Calculated properties

Crystal  Symmetry  System  Theory  Hole mass in HSE06 without spin-orbit coupling, in the lightest direction [mₑ]  Hole mass in HSE06 without spin-orbit coupling, in the heaviest direction [mₑ]  Assured density-of-states mass of the holes in HSE06 without spin-orbit coupling [mₑ]  Complexity factor of the holes in HSE06 without spin-orbit coupling  Assured complexity factor of the holes in HSE06 without spin-orbit coupling  Least vertical distance from the holes' band to the next, near its edge, in HSE06 without spin-orbit coupling [eV]
Ca1 Hf1 N2  R-3m, rhombohedral  carriers: holes  HSE06 hybrid DFT  0.40  0.94  0.84  2.2  2.2  0.00